formula & space group & functional & result \\
\hline
Au$_5$Zn$_4$Bi & P4/mmm, No. 123 & r²SCAN & ω$_p$ 6.65 eV; √⟨v_F²⟩ 10.7 ×10⁵ m/s; ρλ 12.5 ×10⁻¹⁶ Ω m²; lowest Drude plasma frequency 5.67 eV; plasma frequency along the direction where it is highest 7.09 eV; best-axis ρλ 11.2 ×10⁻¹⁶ Ω m² \\
ScGa2Al3 & C2/c & r²SCAN & ω$_p$ 5.63 eV; √⟨v_F²⟩ 7.36 ×10⁵ m/s; ρλ 12.4 ×10⁻¹⁶ Ω m²; lowest Drude plasma frequency 5.08 eV; plasma frequency along the direction where it is highest 6.33 eV; best-axis ρλ 10.0 ×10⁻¹⁶ Ω m² \\
Y$_6$Rh$_2$Al & Immm, No. 71 & r²SCAN & ω$_p$ 1.66 eV; √⟨v_F²⟩ 1.89 ×10⁵ m/s; ρλ 37.1 ×10⁻¹⁶ Ω m²; lowest Drude plasma frequency 1.46 eV; plasma frequency along the direction where it is highest 1.99 eV; best-axis ρλ 26.1 ×10⁻¹⁶ Ω m² \\
LaMgSi$_2$ & I4$_1$/amd, No. 141 & r²SCAN & ω$_p$ 3.09 eV; √⟨v_F²⟩ 6.19 ×10⁵ m/s; ρλ 33.8 ×10⁻¹⁶ Ω m²; lowest Drude plasma frequency 2.10 eV; plasma frequency along the direction where it is highest 3.48 eV; best-axis ρλ 28.0 ×10⁻¹⁶ Ω m² \\
Sr$_3$Rh$_2$Pd$_2$Sb$_4$ & P$\bar{3}$m1, No. 164 & r2SCAN+rVV10 & ω$_p$ 4.27 eV; √⟨v_F²⟩ 6.02 ×10⁵ m/s; ρλ 18.5 ×10⁻¹⁶ Ω m²; lowest Drude plasma frequency 0.43 eV; plasma frequency along the direction where it is highest 5.22 eV; best-axis ρλ 12.4 ×10⁻¹⁶ Ω m² \\
ScNiAlN & P4/nmm, No. 129 & r²SCAN & ω$_p$ 4.21 eV; √⟨v_F²⟩ 4.94 ×10⁵ m/s; ρλ 14.3 ×10⁻¹⁶ Ω m²; lowest Drude plasma frequency 3.48 eV; plasma frequency along the direction where it is highest 4.53 eV; best-axis ρλ 12.2 ×10⁻¹⁶ Ω m² \\
SrNiPdSn$_2$ & I$\bar{4}$m2, No. 119 & r²SCAN & ω$_p$ 5.08 eV; √⟨v_F²⟩ 6.21 ×10⁵ m/s; ρλ 12.3 ×10⁻¹⁶ Ω m²; lowest Drude plasma frequency 4.97 eV; plasma frequency along the direction where it is highest 5.14 eV; best-axis ρλ 11.4 ×10⁻¹⁶ Ω m² \\
YScO$_2$ & R$\bar{3}$m, No. 166 & r²SCAN & ω$_p$ 1.27 eV; √⟨v_F²⟩ 2.68 ×10⁵ m/s; ρλ 90.1 ×10⁻¹⁶ Ω m²; lowest Drude plasma frequency 0.64 eV; plasma frequency along the direction where it is highest 1.50 eV; best-axis ρλ 67.6 ×10⁻¹⁶ Ω m² \\
NbMoPt$_{14}$ & P4/mmm, No. 123 & r²SCAN & ω$_p$ 4.44 eV; √⟨v_F²⟩ 3.79 ×10⁵ m/s; ρλ 10.9 ×10⁻¹⁶ Ω m²; lowest Drude plasma frequency 2.89 eV; plasma frequency along the direction where it is highest 5.04 eV; best-axis ρλ 8.95 ×10⁻¹⁶ Ω m² \\
Y$_4$SiSe$_2$S & P2/m, No. 10 & r²SCAN & ω$_p$ 4.01 eV; √⟨v_F²⟩ 6.69 ×10⁵ m/s; ρλ 21.4 ×10⁻¹⁶ Ω m²; lowest Drude plasma frequency 3.57 eV; plasma frequency along the direction where it is highest 4.44 eV; best-axis ρλ 18.2 ×10⁻¹⁶ Ω m² \\
ScSi$_2$ & Cmcm, No. 63 & r²SCAN & ω$_p$ 5.50 eV; √⟨v_F²⟩ 7.47 ×10⁵ m/s; ρλ 12.8 ×10⁻¹⁶ Ω m²; lowest Drude plasma frequency 4.25 eV; plasma frequency along the direction where it is highest 6.48 eV; best-axis ρλ 9.67 ×10⁻¹⁶ Ω m² \\
NiRu2Pt2 & I4/mmm & r²SCAN & ω$_p$ 6.47 eV; √⟨v_F²⟩ 4.62 ×10⁵ m/s; ρλ 5.89 ×10⁻¹⁶ Ω m²; lowest Drude plasma frequency 4.77 eV; plasma frequency along the direction where it is highest 7.17 eV; best-axis ρλ 4.79 ×10⁻¹⁶ Ω m² \\
Ti$_2$CoZn$_2$ & I4/mmm, No. 139 & r²SCAN & ω$_p$ 3.13 eV; √⟨v_F²⟩ 2.97 ×10⁵ m/s; ρλ 17.6 ×10⁻¹⁶ Ω m²; lowest Drude plasma frequency 1.98 eV; plasma frequency along the direction where it is highest 3.56 eV; best-axis ρλ 14.3 ×10⁻¹⁶ Ω m² \\
Ni$_2$O(PO$_4$) & Pnma, No. 62 & r2SCAN+U & ω$_p$ 0.73 eV; √⟨v_F²⟩ 0.97 ×10⁵ m/s; ρλ 109 ×10⁻¹⁶ Ω m²; lowest Drude plasma frequency 0.56 eV; plasma frequency along the direction where it is highest 0.94 eV; best-axis ρλ 61.7 ×10⁻¹⁶ Ω m² \\
La7Y & Fm-3m & r²SCAN & ω$_p$ 3.19 eV; √⟨v_F²⟩ 2.85 ×10⁵ m/s; ρλ 15.2 ×10⁻¹⁶ Ω m² \\
ScPd & Cmcm, No. 63 & r²SCAN & ω$_p$ 4.80 eV; √⟨v_F²⟩ 4.95 ×10⁵ m/s; ρλ 11.1 ×10⁻¹⁶ Ω m²; lowest Drude plasma frequency 3.42 eV; plasma frequency along the direction where it is highest 5.68 eV; best-axis ρλ 8.23 ×10⁻¹⁶ Ω m² \\
Ag$_5$Sb$_3$ & Cmmm, No. 65 & r²SCAN & ω$_p$ 5.71 eV; √⟨v_F²⟩ 9.05 ×10⁵ m/s; ρλ 14.4 ×10⁻¹⁶ Ω m²; lowest Drude plasma frequency 4.99 eV; plasma frequency along the direction where it is highest 6.32 eV; best-axis ρλ 11.6 ×10⁻¹⁶ Ω m² \\
Ho$_2$Rh$_3$Ge$_5$ & Ibam, No. 72 & r²SCAN & ω$_p$ 2.62 eV; √⟨v_F²⟩ 3.37 ×10⁵ m/s; ρλ 26.6 ×10⁻¹⁶ Ω m²; lowest Drude plasma frequency 2.35 eV; plasma frequency along the direction where it is highest 2.86 eV; best-axis ρλ 23.4 ×10⁻¹⁶ Ω m² \\
Nd2Zn17 & R-3m & r²SCAN & ω$_p$ 4.14 eV; √⟨v_F²⟩ 7.27 ×10⁵ m/s; ρλ 21.7 ×10⁻¹⁶ Ω m²; lowest Drude plasma frequency 4.09 eV; plasma frequency along the direction where it is highest 4.24 eV; best-axis ρλ 21.3 ×10⁻¹⁶ Ω m² \\
Sr$_2$Cu$_4$ZnGe$_3$ & P$\bar{4}$m2, No. 115 & r²SCAN & ω$_p$ 4.84 eV; √⟨v_F²⟩ 6.00 ×10⁵ m/s; ρλ 14.1 ×10⁻¹⁶ Ω m²; lowest Drude plasma frequency 4.02 eV; plasma frequency along the direction where it is highest 5.20 eV; best-axis ρλ 12.2 ×10⁻¹⁶ Ω m² \\
Sc$_2$SnS & R$\bar{3}$m, No. 166 & r²SCAN & ω$_p$ 3.74 eV; √⟨v_F²⟩ 4.27 ×10⁵ m/s; ρλ 16.7 ×10⁻¹⁶ Ω m²; lowest Drude plasma frequency 2.63 eV; plasma frequency along the direction where it is highest 4.18 eV; best-axis ρλ 13.9 ×10⁻¹⁶ Ω m² \\
Pt$_2$PdAl & P4/mbm, No. 127 & r²SCAN & ω$_p$ 4.18 eV; √⟨v_F²⟩ 3.58 ×10⁵ m/s; ρλ 13.3 ×10⁻¹⁶ Ω m²; lowest Drude plasma frequency 4.00 eV; plasma frequency along the direction where it is highest 4.51 eV; best-axis ρλ 12.8 ×10⁻¹⁶ Ω m² \\
Sr$_2$Zn$_4$SnGe$_3$ & P$\bar{4}$m2, No. 115 & r²SCAN & ω$_p$ 4.82 eV; √⟨v_F²⟩ 10.5 ×10⁵ m/s; ρλ 24.2 ×10⁻¹⁶ Ω m²; lowest Drude plasma frequency 1.23 eV; plasma frequency along the direction where it is highest 5.84 eV; best-axis ρλ 16.8 ×10⁻¹⁶ Ω m² \\
Y$_3$Rh$_3$Ga$_8$ & Immm, No. 71 & r²SCAN & ω$_p$ 3.05 eV; √⟨v_F²⟩ 3.49 ×10⁵ m/s; ρλ 20.7 ×10⁻¹⁶ Ω m²; lowest Drude plasma frequency 2.27 eV; plasma frequency along the direction where it is highest 3.49 eV; best-axis ρλ 16.7 ×10⁻¹⁶ Ω m² \\